HfNbNi6 (P-6m2) by r2SCAN => E_hull 17 meV per atom, cohesive energy 5.46 eV per atom, electronic density of states at the Fermi level N(E_F) 0.52 per eV per atom, Sommerfeld parameter γ from the bare DOS at E_F 9.76 mJ/(mol K²), crystal density 10.53 g/cc, spin-orbit-corrected formation energy per atom -0.377 eV per atom